Simulation summary

KBa2CaHf3TaO12 in P1 | r2SCAN meta-GGA | unit cell volume (20 atoms): 277.2 Å³
AsIr<sub>2</sub>S<sub>2</sub>Sb in P2<sub>1</sub>, No. 4 | r2SCAN+rVV10 | unit cell volume: 208.8 Å³ | number of atoms in the cell: 12
Be<sub>4</sub>Cd<sub>2</sub>Se<sub>3</sub>Te<sub>3</sub> in P3m1, No. 156 | SG4 | unit cell volume: 274.8 Å³ | number of formula units Z: 1
ordered AgCl<sub>0.5</sub>Br<sub>0.5</sub> in P3m1, No. 156 | DFT (PBEsol) | unit cell volume: 108.9 Å³ | number of atoms in the cell: 4
Hf2ZrTiO8 in C222 | DFT (PBEsol) | unit cell volume: 320.0 Å³ | number of atoms in the cell: 24 | volume per atom: 13.33 Å³
Cd4Al2PNO4 in Cm | r2SCAN+D3(BJ) | unit cell volume (24 atoms): 363.7 Å³
NbO<sub>12</sub>Sr<sub>4</sub>TaTi<sub>2</sub> in I4/mmm, No. 139 | MACE-MPA-0 (machine-learned potential) | unit cell volume: 518.8 Å³ | number of atoms in the cell: 40
barium yttrium magnesium oxide BaY<sub>6</sub>Mg<sub>2</sub>O<sub>12</sub> in P-6, No. 174 | r2SCAN meta-GGA | unit cell volume: 292.3 Å³ | number of formula units Z: 1